Calculated properties

## PtIrSr2N (No. 123)
r2SCAN meta-GGA results
reflectivity at 450 nm: 53 %
reflectivity at 550 nm: 49 %
reflectivity at 633 nm: 51 %
reflectivity at 650 nm: 52 %

## InGaRhS4 (Imma)
r2SCAN meta-GGA results
reflectivity at 450 nm: 29 %
reflectivity at 550 nm: 27 %
reflectivity at 633 nm: 23 %
reflectivity at 650 nm: 23 %

## HfIn2S3 (No. 11)
r²SCAN+rVV10 results
reflectivity at 450 nm: 38 %
reflectivity at 550 nm: 41 %
reflectivity at 633 nm: 39 %
reflectivity at 650 nm: 39 %

## La4PdGe (Pmmn)
r2SCAN meta-GGA results
reflectivity at 450 nm: 53 %
reflectivity at 550 nm: 57 %
reflectivity at 633 nm: 56 %
reflectivity at 650 nm: 56 %